- Cu2GaAl3 (space group P-4m2): GAM volume of the unit cell 97.19 Å³, number of atoms in the cell 6
- HfZr3O8 (space group C2/m): AM05 unit cell volume 303.7 Å³, number of atoms in the cell 24, volume per atom 12.65 Å³
- Sc4BiAs2Te (space group Cmmm): r²SCAN+SOC cell volume V 373.9 Å³, number of formula units Z 2
- Cu2CdGeSe2Te2 (space group P1): PET-MAD-S 1.6+D3(BJ) (machine-learned potential) unit-cell volume 202.4 Å³, number of atoms in the cell 8